First-principles data

Task: estimate the BLYP result for 15R-ZnS in R3m.
Answer: unit cell volume (hexagonal axes) 630.1 Å³ and number of atoms in the cell 30

Q: What does PBEsol give for Ir4Pt in I4/m?
A: The unit cell volume is 142.4 Å³ and the number of atoms in the cell is 10.

Q: What does PBE give for InAgO in P4222?
A: The unit cell volume (12 atoms) is 256.0 Å³.

Task: estimate the r2SCAN result for CsKRhF6 in P312.
Answer: unit cell volume 199.0 Å³, number of formula units Z 1 and volume per atom 22.11 Å³

Q: What does r²SCAN+rVV10 give for YBiOSe2 in P4/nmm?
A: The unit cell volume (Z = 2) is 233.4 Å³.

Task: estimate the SCAN+rVV10 result for FrLi3S2 in P-3m1.
Answer: unit cell volume 190.9 Å³, number of atoms in the cell 6 and volume per atom 31.81 Å³

Q: What does r2SCAN give for Au2Zn in I4/mmm?
A: The unit cell volume is 97.56 Å³ and the number of atoms in the cell is 6.

Task: estimate the PBEsol result for Be3ZnSe4 in P-43m.
Answer: unit cell volume 145.6 Å³, number of formula units Z 1 and volume per atom 18.20 Å³

Task: estimate the r2SCAN result for GdB3C3 in R3m.
Answer: unit cell volume (hexagonal axes) 209.1 Å³, number of formula units Z 3 and volume per atom 9.959 Å³

Task: estimate the LDA result for HfTeHI in R3m.
Answer: unit cell volume (hexagonal axes) 252.7 Å³ and number of formula units Z 3

Task: estimate the r2SCAN result for Lu6Hf3N10 in Cmc21.
Answer: unit cell volume 975.1 Å³ and number of atoms in the cell 76

Task: estimate the r²SCAN+SOC result for LaOs2Cd2C in P4/mmm.
Answer: unit cell volume 108.2 Å³ and number of atoms in the cell 6

Q: What does PBEsol give for W6Mo in C2/m?
A: The unit cell volume is 219.0 Å³ and the number of atoms in the cell is 14.

Q: What does r2SCAN give for HgCN2 in I-42d?
A: The unit cell volume (32 atoms) is 510.3 Å³.

Q: What does rev-vdW-DF2 give for ZrSnSe3 in P21/m?
A: The unit cell volume (Z = 2) is 274.8 Å³.

Task: estimate the PBEsol result for Mn7CrCo4Ge4 in P-43m (remark: doubtful).
Answer: unit cell volume 181.4 Å³ and number of formula units Z 1